| Formula | Symmetry | Functional | Result |
|---|---|---|---|
| PdW3Ta5Se | P4/nmm, No. 129 | DFT (PBE) | conventional cell volume (20 atoms) 356.8 Å³ |
| AgRhMg6 | I4/mmm, No. 139 | r2SCAN meta-GGA | volume of the conventional unit cell 306.7 Å³; number of atoms in the cell 16 |
| Ta2Ni9Ir | P-1 | r2SCAN meta-GGA | cell volume (Z = 1) 143.5 Å³ |
| Pt2MoSi3 | Pmc21, No. 26 | DFT (PBEsol) | conventional cell volume (12 atoms) 174.0 Å³; volume per atom 14.50 Å³ |
| LiNaGe2 | C2, No. 5 | PET-OMAD-S (machine-learned potential) | unit-cell volume 483.5 Å³; number of formula units Z 6; volume per atom 20.14 Å³ |
| FeCu2GeSe4 | Pmn21, No. 31 | r2SCAN meta-GGA | cell volume (Z = 2) 347.5 Å³ |
| hcp Pb | P63/mmc, No. 194 | DFT-LDA | volume of the conventional unit cell (2 atoms) 59.22 Å³ |
| TiHfPb2O6 | P4mm, No. 99 | MACE-MPA-0+D3(BJ) (machine-learned potential) | volume of the unit cell 134.8 Å³; number of formula units Z 1 |
| InTl3Ba4Sb4 | Cm, No. 8 | DFT (PBEsol) | unit cell volume 886.6 Å³; number of formula units Z 2 |
| Zn3Pb2S4Se | R3m, No. 160 | DFT (PBEsol) | unit cell volume (hexagonal axes) 744.6 Å³; number of atoms in the cell 30 |
| Sn2NiPd | P4mm, No. 99 | r2SCAN meta-GGA | cell volume 71.88 Å³; number of formula units Z 1 |
| rock-salt LiBr | Fm-3m, No. 225 | DFT (PBEsol) | volume of the conventional unit cell (Z = 4) 158.3 Å³ |
| SrBaB12 | Fm-3m, No. 225 | r2SCAN meta-GGA | unit cell volume 605.4 Å³; number of atoms in the cell 56 |
| NaPTeO5 | P-1, No. 2 | r²SCAN+rVV10 | unit cell volume 204.8 Å³; number of formula units Z 2; volume per atom 12.80 Å³ |
| Fe4SiSb2 | I4/mcm, No. 140 | r2SCAN meta-GGA | conventional cell volume (Z = 4) 429.0 Å³ |
| Zr6SnSi2 | P21/m | r2SCAN meta-GGA | cell volume V (Z = 2) 376.2 Å³; volume per atom 20.90 Å³ |
| 2H-LaBr2 | - | r²SCAN+D4 | unit cell volume (Z = 2) 206.8 Å³ |
| Zn2La2AsP | C2/m, No. 12 | HSE06 hybrid DFT | unit cell volume 519.7 Å³; number of formula units Z 4 |
| AgMo | P-6m2, No. 187 | MACE-MPA-0 (machine-learned potential) | volume of the conventional unit cell 32.97 Å³; number of atoms in the cell 2; volume per atom 16.49 Å³ |
| CdGeO3 ilmenite | R-3 | HSE06 hybrid DFT | cell volume (hexagonal axes, 30 atoms) 339.3 Å³ |
| Hg4CdS5 | R3m, No. 160 | DFT (PBEsol) | volume of the unit cell (hexagonal axes, 30 atoms) 761.5 Å³ |
| TlMgY | P-62m, No. 189 | r²SCAN+rVV10 | unit-cell volume 225.2 Å³; number of formula units Z 3 |
| Li2RbCsBrCl3 | Cm, No. 8 | MS1 | conventional cell volume 484.0 Å³; number of formula units Z 2 |
| Dy3S4 | I-43d | r2SCAN meta-GGA | cell volume V (28 atoms) 568.1 Å³; volume per atom 20.29 Å³ |
| Ga4Ir2Sc | R-3m, No. 166 | DFT (PBEsol) | volume of the unit cell (hexagonal axes, Z = 3) 332.7 Å³; volume per atom 15.84 Å³ |
| Ni24Mn3Ge5 | R-3m, No. 166 | r2SCAN meta-GGA | cell volume (hexagonal axes, 96 atoms) 1065 Å³; volume per atom 11.09 Å³ |
| rock-salt YbS | Fm-3m, No. 225 | MS2 | cell volume V 167.0 Å³; number of formula units Z 4 |
| VTi2S3 | P6322, No. 182 | DFT (PBEsol) | volume of the conventional unit cell (12 atoms) 165.8 Å³ |
| ZnCuY4 | P4/mmm, No. 123 | vdW-DF-C09 | cell volume V 144.6 Å³; number of formula units Z 1; volume per atom 24.10 Å³ |
| LiCd2GaSe4 | I-4 | PET-OMat-S (machine-learned potential) | unit cell volume 427.4 Å³; number of atoms in the cell 16 |
| rock-salt PbSe | Fm-3m, No. 225 | MS2 | volume of the conventional unit cell 229.1 Å³; number of formula units Z 4; volume per atom 28.63 Å³ |
| FeCoO3 | R3c, No. 161 | HSE06 hybrid DFT | unit-cell volume (hexagonal axes) 275.1 Å³; number of atoms in the cell 30 |